According to GFN1-xTB (tight binding), MgAg2I4 [P-42m, No. 111] has a unit-cell volume (Z = 1) of 259.1 Å³.

At the r²SCAN level, Sn2Al2O7 [C2/m, No. 12] shows a unit-cell volume of 281.6 Å³, a number of atoms in the cell of 22 and a volume per atom of 12.80 Å³.

According to r²SCAN, Al8Mn4Th [I4/mmm, No. 139] has a volume of the conventional unit cell of 415.7 Å³ and a number of formula units Z of 2.

According to r2SCAN+rVV10, Bi8Pd7 [P-3m1, No. 164] has a cell volume V of 348.3 Å³ and a number of atoms in the cell of 15.

At the GGA-PBEsol level, Cu2MgSiSe3Te [Cm, No. 8] shows a unit cell volume of 365.8 Å³ and a number of atoms in the cell of 16.

According to HSE, CaSnO3 [R-3] has a volume of the unit cell (hexagonal axes) of 400.5 Å³ and a number of formula units Z of 6.

At the r²SCAN level, Ga35CdN36 [P3m1, No. 156] shows a unit cell volume (72 atoms) of 827.3 Å³.

At the r2SCAN+rVV10 level, MgCu2SiS4 [Pc, No. 7] shows a unit cell volume of 295.4 Å³ and a number of formula units Z of 2.